HgGaAlTe3Se (P1)
functional: GGA-PBEsol
unit cell volume: 210.1 Å³
number of formula units Z: 1
volume per atom: 30.02 Å³

barium metavanadate (C222)
functional: r²SCAN+U
unit cell volume (Z = 6): 852.1 Å³
volume per atom: 15.78 Å³

CdHgSe2 (P3m1)
functional: GGA-PBE
unit cell volume: 121.0 Å³
number of formula units Z: 1

Ba2CuZrO5 (P4/mmm)
functional: GGA-PBEsol
unit cell volume (Z = 1): 133.7 Å³

TiAgRu2 (I-4m2)
functional: GGA-PBEsol
unit cell volume: 115.4 Å³
number of atoms in the cell: 8
volume per atom: 14.43 Å³

cadmium tin arsenide (Pmn2_1)
functional: GGA-PBEsol
unit cell volume (8 atoms): 226.0 Å³

CaMg5N2Bi2 (I4/mmm)
functional: LDA
unit cell volume: 345.2 Å³
number of formula units Z: 2

GaAs3O9 (Cc)
functional: r²SCAN
unit cell volume (Z = 4): 694.2 Å³

KNdCl4 (I4_1/amd)
functional: r²SCAN+rVV10
unit cell volume: 659.5 Å³
number of atoms in the cell: 24

hexagonal close-packed rhodium
functional: GFN1-xTB (tight binding)
unit cell volume: 28.76 Å³
number of atoms in the cell: 2

Ni2GaS4 (Fd-3m)
functional: MACE-MPA-0 (machine-learned potential)
unit cell volume: 951.2 Å³
number of atoms in the cell: 56

HfZr7C4As (R3m)
functional: GGA-PBEsol
unit cell volume (hexagonal axes): 672.3 Å³
number of atoms in the cell: 39
volume per atom: 17.24 Å³

La2YGaO (P4/mmm)
functional: r²SCAN
unit cell volume: 118.8 Å³
number of formula units Z: 1
volume per atom: 23.76 Å³

La2CuSiAl6 (P4mm)
functional: HSE
unit cell volume (10 atoms): 199.2 Å³

La7InTa8O8N16 (Cm)
functional: HSE
unit cell volume: 1052 Å³
number of atoms in the cell: 80

Sb2AsS2 (C2/m)
functional: r²SCAN+D3(BJ)
unit cell volume (20 atoms): 488.6 Å³

Ge2GaSbTe5 (Cm)
functional: PET-OMat-S (machine-learned potential)
unit cell volume (18 atoms): 590.3 Å³

PtPb3P2 (P1)
functional: r²SCAN
unit cell volume: 307.2 Å³
number of atoms in the cell: 12
volume per atom: 25.60 Å³

CaLa3Mn2TiNbO12 (P1)
functional: r²SCAN+U
unit cell volume (20 atoms): 256.8 Å³

Ca6Sc2N2Bi3Sb (C2)
functional: r²SCAN
unit cell volume (Z = 2): 699.4 Å³
volume per atom: 24.98 Å³

Hf5CrCo4 (P4/mmm)
functional: GGA-PBEsol
unit cell volume: 152.6 Å³
number of formula units Z: 1

Pb5CdS6 (C2/m)
functional: MACE-MPA-0 (machine-learned potential)
unit cell volume (Z = 2): 628.2 Å³
volume per atom: 26.17 Å³

CsK2SbF6 (R3)
functional: r²SCAN
unit cell volume (hexagonal axes, 30 atoms): 612.9 Å³

In3GaBSb5 (R3m)
functional: GGA-PBEsol
unit cell volume (hexagonal axes, Z = 3): 899.4 Å³

Mg3CuZn2O6 (Cm)
functional: MACE-MPA-0 (machine-learned potential)
unit cell volume (Z = 2): 294.2 Å³

Cs2FeCdC6N6 (Fm-3m)
functional: GGA-PBE
unit cell volume (Z = 4): 1264 Å³

ZrW5N6 (P-3m1)
functional: GGA-PBEsol
unit cell volume: 123.4 Å³
number of atoms in the cell: 12

Ag11Be2Al11Te24 (C2)
functional: HSEsol
unit cell volume: 2789 Å³
number of atoms in the cell: 96
volume per atom: 29.05 Å³

In2TeSe (Ima2)
functional: N12
unit cell volume (16 atoms): 472.4 Å³

Ni4GeSi3 (R3)
functional: GGA-PBE
unit cell volume (hexagonal axes): 290.0 Å³
number of formula units Z: 3
volume per atom: 12.08 Å³

Y5Ru2Ge (I4/mcm)
functional: GGA-PBEsol
unit cell volume (Z = 4): 741.4 Å³

RbAlBr6 (P1)
functional: GGA-PBEsol
unit cell volume: 305.0 Å³
number of atoms in the cell: 8